Computed values

Calculations on K2NiF4-type Ca2SiO4 with PBE yield a volume of the unit cell of 152.8 Å³ and a number of atoms in the cell of 14.
With r2SCAN+D3(BJ), we obtain for Hf2ZrSSe5 (Cm) a volume of the unit cell (Z = 2) of 448.3 Å³.
With r2SCAN+rVV10, we obtain for AgGaTe2 (I-42d) a volume of the unit cell of 482.4 Å³, a number of atoms in the cell of 16 and a volume per atom of 30.15 Å³.
Calculations on CuAu-ordered In0.5Ga0.5Sb with rSCAN yield a volume of the unit cell of 128.2 Å³ and a number of atoms in the cell of 4.
Calculations on SrRh2 (Fd-3m) with PBE yield a volume of the unit cell (24 atoms) of 466.1 Å³ and a volume per atom of 19.42 Å³.
Calculations on B8N2AsP3Sb2 (C2) with r²SCAN yield a volume of the unit cell (32 atoms) of 365.6 Å³.
Calculations on Y2Sc3InN6 (C2/m) with PBEsol yield a volume of the unit cell of 299.0 Å³ and a number of formula units Z of 2.
Calculations on Ba2CuSi (R3m) with r²SCAN yield a volume of the unit cell (hexagonal axes) of 447.2 Å³ and a number of formula units Z of 3.